Within r2SCAN, Ni₈Sn₂Ge [Immm] is found to have a mean Bader effective charge Q_B of Ni of -0.13 e, a mean Bader effective charge Q_B of Sn of 0.46 e and a mean Bader effective charge Q_B of Ge of 0.15 e.

Within r2SCAN, TiNbSnN [P6̄m2] is found to have a mean Bader effective charge Q_B of Ti of 1.48 e, a mean Bader effective charge Q_B of Nb of 1.12 e, a mean Bader effective charge Q_B of Sn of -0.76 e and a mean Bader effective charge Q_B of N of -1.84 e.

Within r2SCAN+rVV10, C₂₈H₁₈Cl₆Cu₂N₂O₁₆ [P1̄] is found to have a mean Bader effective charge Q_B of N of -1.37 e, a mean Bader effective charge Q_B of H of 0.40 e, a mean Bader effective charge Q_B of Cu of 1.26 e, a mean Bader effective charge Q_B of C of 0.47 e, a mean Bader effective charge Q_B of O of -1.19 e and a mean Bader effective charge Q_B of Cl of -0.21 e.

Within r2SCAN+rVV10, BaCaAg₂Bi₂ [P3̄m1] is found to have a mean Bader effective charge Q_B of Ba of 1.29 e, a mean Bader effective charge Q_B of Ca of 1.41 e, a mean Bader effective charge Q_B of Ag of -0.39 e and a mean Bader effective charge Q_B of Bi of -0.96 e.

Within r2SCAN, Ca5Ag4Sn [P4/mmm] is found to have a mean Bader effective charge Q_B of Ca of 1.34 e, a mean Bader effective charge Q_B of Ag of -1.32 e and a mean Bader effective charge Q_B of Sn of -1.41 e.

Y₆IrAg₅ [Cmmm] was studied in r2SCAN, where its mean Bader effective charge Q_B of Y equals 1.61 e, its mean Bader effective charge Q_B of Ir equals -2.50 e and its mean Bader effective charge Q_B of Ag equals -1.43 e.

Within r2SCAN+U, GdVO₃ [Pc] is found to have a mean Bader effective charge Q_B of Gd of 2.14 e, a mean Bader effective charge Q_B of V of 1.93 e and a mean Bader effective charge Q_B of O of -1.36 e.

RbLa₂C₆O₆N₆Cl [P6₃/m] was studied in r2SCAN, where its mean Bader effective charge Q_B of Rb equals 0.91 e, its mean Bader effective charge Q_B of La equals 2.27 e, its mean Bader effective charge Q_B of C equals 1.86 e, its mean Bader effective charge Q_B of O equals -1.30 e, its mean Bader effective charge Q_B of N equals -1.34 e and its mean Bader effective charge Q_B of Cl equals -0.76 e.

HgIn2Se4 [I-4] was studied in r2SCAN+rVV10, where its mean Bader effective charge Q_B of Hg equals 0.40 e, its mean Bader effective charge Q_B of In equals 1.12 e and its mean Bader effective charge Q_B of Se equals -0.66 e.

Ca₂YbRuO₆ [P2₁/c] was studied in r2SCAN, where its mean Bader effective charge Q_B of Ca equals 1.60 e, its mean Bader effective charge Q_B of Yb equals 2.11 e, its mean Bader effective charge Q_B of Ru equals 2.15 e and its mean Bader effective charge Q_B of O equals -1.24 e.

Sc4AuSbO [Cmcm] was studied in r2SCAN, where its mean Bader effective charge Q_B of Sc equals 1.55 e, its mean Bader effective charge Q_B of Au equals -2.69 e, its mean Bader effective charge Q_B of Sb equals -1.99 e and its mean Bader effective charge Q_B of O equals -1.52 e.

Within r2SCAN, Bi2ZnTiO6 [Amm2] is found to have a mean Bader effective charge Q_B of Bi of 1.92 e, a mean Bader effective charge Q_B of Zn of 1.36 e, a mean Bader effective charge Q_B of Ti of 2.26 e and a mean Bader effective charge Q_B of O of -1.24 e.

ScTi₅ [P6̄2m] was studied in r2SCAN, where its mean Bader effective charge Q_B of Sc equals 1.14 e.

CPONCl₂ [P2₁/c] was studied in r2SCAN+rVV10, where its mean Bader effective charge Q_B of C equals 2.16 e, its mean Bader effective charge Q_B of P equals 1.85 e, its mean Bader effective charge Q_B of O equals -1.20 e, its mean Bader effective charge Q_B of N equals -1.73 e and its mean Bader effective charge Q_B of Cl equals -0.55 e.

Cs₂VOF₅ [I4mm] was studied in r2SCAN, where its mean Bader effective charge Q_B of Cs equals 0.94 e, its mean Bader effective charge Q_B of V equals 2.49 e, its mean Bader effective charge Q_B of O equals -0.83 e and its mean Bader effective charge Q_B of F equals -0.71 e.

Within r2SCAN, MoCo₂Ru [P4/mmm] is found to have a mean Bader effective charge Q_B of Mo of 0.72 e, a mean Bader effective charge Q_B of Co of -0.12 e and a mean Bader effective charge Q_B of Ru of -0.48 e.

Within r2SCAN, V₃Cr₂Ga₂ [C2/m] is found to have a mean Bader effective charge Q_B of V of 0.52 e, a mean Bader effective charge Q_B of Cr of -0.02 e and a mean Bader effective charge Q_B of Ga of -0.76 e.

Within r2SCAN, Pd4CuAu3 [I4/mmm] is found to have a mean Bader effective charge Q_B of Pd of 0.00 e, a mean Bader effective charge Q_B of Cu of 0.37 e and a mean Bader effective charge Q_B of Au of -0.13 e.

RbLiTeO3·2H2O [P1] was studied in r2SCAN, where its mean Bader effective charge Q_B of Rb equals 0.89 e, its mean Bader effective charge Q_B of Li equals 0.90 e, its mean Bader effective charge Q_B of H equals 0.63 e, its mean Bader effective charge Q_B of Te equals 2.23 e and its mean Bader effective charge Q_B of O equals -1.31 e.

Within r2SCAN, CuInHfS₃ [Cmcm] is found to have a mean Bader effective charge Q_B of Cu of 0.45 e, a mean Bader effective charge Q_B of In of 0.77 e, a mean Bader effective charge Q_B of Hf of 2.20 e and a mean Bader effective charge Q_B of S of -1.14 e.

GdMgAg₂ [Fm3̄m] was studied in r2SCAN, where its mean Bader effective charge Q_B of Gd equals 1.47 e, its mean Bader effective charge Q_B of Mg equals 1.45 e and its mean Bader effective charge Q_B of Ag equals -1.46 e.

Within r2SCAN, Sr₂VN₃ [Cmce] is found to have a mean Bader effective charge Q_B of Sr of 1.50 e, a mean Bader effective charge Q_B of V of 1.88 e and a mean Bader effective charge Q_B of N of -1.63 e.

Within r2SCAN, GdCo₅P₃ [Pnma] is found to have a mean Bader effective charge Q_B of Gd of 1.56 e, a mean Bader effective charge Q_B of Co of 0.11 e and a mean Bader effective charge Q_B of P of -0.71 e.

Within r2SCAN+rVV10, C₈H₁₅B₉O₂Ru [P2₁] is found to have a mean Bader effective charge Q_B of Ru of 0.77 e, a mean Bader effective charge Q_B of H of -0.33 e, a mean Bader effective charge Q_B of B of 0.79 e, a mean Bader effective charge Q_B of C of -0.07 e and a mean Bader effective charge Q_B of O of -1.18 e.